Computed values

We ran r2SCAN+SOC on electrons in C7H6CuIN4 [C2] (remark: The electrons are so heavy that they may hop rather than move in bands, which the calculation assumes) and found that its S at carrier concentration 1e+18 cm⁻³ and T = 300 K is -773 μV/K, its S at carrier concentration 1e+19 cm⁻³ and T = 300 K is -574 μV/K, its S at carrier concentration 1e+20 cm⁻³ and T = 300 K is -375 μV/K and its S at carrier concentration 1e+21 cm⁻³ and T = 300 K is -167 μV/K.

We ran GGA-PBEsol on Nb9Cu [Cmmm] and found that its volume is 16.9 Å³ per atom.

We ran GGA-PBEsol on a neutral chlorine self-interstitial (Cl_i) in Ca2NiTe4O10Cl2 [P-1] (38-atom cell) and found that its largest displacement magnitude among host-lattice atoms is 2.076 Å.

When YAgS2 [I41md] is calculated with r²SCAN, the effective mass of electrons in the (001) plane is 0.34 m₀ and the me* along c is 0.23 m₀.